DFT results

Ag1 Ca2 Ga4 Pt3 (space group P-4m2) by r2SCAN meta-GGA => shear modulus μ 18.4 GPa, elastic modulus (E) 52.0 GPa, Poisson's ratio ν 0.41, density 9.13 g cm⁻³, bulk modulus 97.2 GPa, universal elastic anisotropy index 1.5
Ag1 Na7 Te4 (space group P4_2/nmc) by r²SCAN+rVV10 => shear modulus μ 12 GPa, elastic modulus (E) 32 GPa
Ga1 Pt8 (space group I4/mmm) by r2SCAN meta-GGA => shear modulus μ 65.1 GPa, elastic modulus (E) 180 GPa, Poisson's ratio ν 0.38, density 19.9 g cm⁻³, bulk modulus 260 GPa, universal elastic anisotropy index 0.52
La3Ni2C2 (space group I-4m2) by r2SCAN meta-GGA => shear modulus μ 23.1 GPa, elastic modulus (E) 61.6 GPa